DFT results

We ran DFT (r2SCAN) on Ca3LaIr [C2/m, monoclinic] and found that its SOC-corrected cohesive energy is 3.62 eV atom⁻¹.

We ran DFT (r2SCAN) on Na2LaIrO6 [P21/c, monoclinic] and found that its SOC-corrected cohesive energy is 4.72 eV atom⁻¹.

When Y2HfO5 [Cmcm, orthorhombic] is calculated with DFT (r2SCAN), the SOC-corrected cohesive energy is 7.37 eV atom⁻¹.

When Mg6HfS8 [Fm-3m, cubic] is calculated with DFT (r2SCAN), the SOC-corrected cohesive energy is 4.34 eV atom⁻¹.

We ran r2SCAN+rVV10 on C6H18Cl2N6Pt [P21/c] and found that its SOC-corrected cohesive energy is 4.06 eV atom⁻¹.

When K2Hf(OH)6 [R-3] is calculated with r2SCAN+rVV10, the SOC-corrected cohesive energy is 4.46 eV atom⁻¹.

When Nb4CoPt3 [Pmm2] is calculated with DFT (r2SCAN), the SOC-corrected cohesive energy is 6.18 eV atom⁻¹.

We ran DFT (r2SCAN) on LaRh2IrB [P4/mmm, tetragonal] and found that its SOC-corrected cohesive energy is 6.05 eV atom⁻¹.

We ran DFT (r2SCAN) on YTiTaO6 [P-31c, trigonal] and found that its SOC-corrected cohesive energy is 7.15 eV atom⁻¹.

We ran r2SCAN+rVV10 on C11H14Cl2F4N2OOs [P-1, triclinic] and found that its SOC-corrected cohesive energy is 4.61 eV atom⁻¹.

When Li4RhOsO6 [C2, monoclinic] is calculated with DFT (r2SCAN), the SOC-corrected cohesive energy is 4.72 eV atom⁻¹.